DFT results

r2SCAN+SOC run on Ba3Ga2O6 (space group I4/mmm), electron carriers finished: S (300 K, doping 1e+18 cm⁻³) = -395 μV K⁻¹, S (300 K, doping 1e+19 cm⁻³) = -207 μV K⁻¹, S (300 K, doping 1e+20 cm⁻³) = -73 μV K⁻¹